We ran hybrid DFT (HSE06) on Cu8Ag [I4/mmm] and found that its cell volume (Z = 2) is 227.6 Å³.
We ran DFT (PBEsol) on monoclinic Pb1 S2 Sn1 [C2/m, no. 12] and found that its unit cell volume is 593.5 Å³, its number of formula units Z is 6 and its volume per atom is 24.73 Å³.